DFT results

Pd₅GeSb (No. 123)
functional: r2SCAN meta-GGA
calculated band gap: 0.00 eV

NiThI (No. 12)
functional: r²SCAN+rVV10
absorption of a small sphere in water (400 to 700 nm): 12 μm²/μm³
absorption of a small sphere in water (700 to 1350 nm): 8.1 μm²/μm³

Tl₂NpPu₂S₆ (No. 12)
functional: r²SCAN+rVV10
site moments (Np): 3.07 μB
site moments (Pu): 4.68 μB

Sr3MgAu3 (C2/m)
functional: r2SCAN meta-GGA
resistivity times mean free path along worst axis: 37.1 ×10⁻¹⁶ Ω m²

Zr₂WGe₂ (No. 127)
functional: r2SCAN meta-GGA
density of states within about 0.2 eV of the Fermi level: 0.280 states/eV per atom

CsRb3Hg2Sn2 (Pm)
functional: r2SCAN meta-GGA
energy of formation: -0.33 eV per atom

NaZrO(PO₄) (No. 15)
functional: r²SCAN shifted to the HSE06 gap
refractive index at long wavelengths: 1.73
electronic permittivity: 3.00
refractive index at 589 nm: 1.76
birefringence at long wavelengths: 0.149
birefringence at 589 nm: 0.162
Abbe number: 46

Y₂AuSi₃ (No. 69)
functional: r2SCAN meta-GGA
states at Fermi level with spin-orbit coupling: 0.31 per eV per atom

full-Heusler HfNi2Sn (Fm-3m), (110) surface, 6.6 Å film
functional: HSE06 hybrid DFT
density of states within about 0.2 eV of the Fermi level: 0.491 states/eV per atom

Sr₃Mn₂Cu₂As₄ (No. 164)
functional: r2SCAN meta-GGA
mean Bader charge (Sr): 1.43 e
mean Bader charge (Mn): 0.84 e
mean Bader charge (Cu): -0.12 e
mean Bader charge (As): -1.43 e

MgCu4 (I4/m)
functional: r2SCAN meta-GGA
elastic constant (C16): -30.4 GPa

Sc₆Os₇Al₁₆ (No. 225)
functional: r2SCAN meta-GGA
volume: 16.2 Å³ per atom

scandium thiophosphate (No. 2), at 300 K
functional: r²SCAN+rVV10
lattice thermal conductivity (a): 5.5 W/(m K)
lattice thermal conductivity (b): 3.6 W/(m K)
lattice thermal conductivity (c): 1.2 W/(m K)

MgTa₂N₄ (No. 63), (130) face, outermost layer N, subsurface Mg, from the bulk band edges
functional: r2SCAN meta-GGA
surface ionization energy: 4.86 eV

CoNi₈ (No. 139), (100) face, outermost layer half a plane of CoNi₂, subsurface 3 Ni
functional: r2SCAN meta-GGA
surface energy: 2.63 J/m²

CsRbZnBr₄ (No. 11)
functional: r²SCAN+rVV10
highest phonon frequency: 244 cm-1
highest longitudinal phonon frequency at gamma: 244 cm-1
mean phonon frequency: 91 cm-1
Debye temperature of the mean phonon frequency: 174 K
widest phonon gap: 58 cm-1
zero point energy: 16.9 meV/atom

Ba₂FePtO₆ (No. 225)
functional: r²SCAN+U
states at the Fermi level: 0.33 per eV per atom

TiTaRh₆ (No. 123)
functional: r2SCAN meta-GGA
unscreened plasma energy of free electrons: 5.87 eV
lowest plasmon: 9.83 eV
sunlight absorbed by an opaque piece: 36 %
daylight through a 10 nm film: 10 %
width of hyperbolic range: 0.00 eV
mean interband ε2 from 800 to 2500 nm: 36

FeVAsO₆ (No. 102), at 300 K
functional: r²SCAN+U
frequency below which heat is carried (50%): 98 cm-1
frequency below which heat is carried (90%): 248 cm-1

VGaAl₂ (No. 139)
functional: r2SCAN meta-GGA
electrons per atom (filled shells, Al 3p): 2.2
band centre from the Fermi level (filled shells, Al 3p): -4.16 eV

TlZnInCl4 (P21/m)
functional: r²SCAN+rVV10
elastic constant (C11): 29.2 GPa
elastic constant (C12): 9.0 GPa
elastic constant (C13): 13.1 GPa
elastic constant (C22): 34.2 GPa
elastic constant (C23): 10.3 GPa
elastic constant (C33): 35.0 GPa

TaNiCo₄ (No. 216)
functional: PET-OMat-S (machine-learned potential)
lowest optical phonon at the zone centre (negative if imaginary): 74.49 cm⁻¹

potassium diselenide (No. 189)
functional: r²SCAN+rVV10
bulk over shear modulus: 1.96
longitudinal sound speed: 3.34 km/s
transverse sound speed: 1.84 km/s
mean sound speed: 2.05 km/s
Debye temperature: 188 K
minimum lattice thermal conductivity: 0.37 W/(m K)

Sn3Si5 (R3m)
functional: rev-vdW-DF2
lowest optical phonon at the zone centre (negative if imaginary): 47.12 cm⁻¹